DFT results

crystal	symmetry	method	reflectance at 450 nm [%]	reflectance at 550 nm [%]	reflectance at 633 nm [%]	reflectance at 650 nm [%]
YAg$_2$Al$_2$ intermetallic	I4/mmm	r2SCAN	37	48	64	66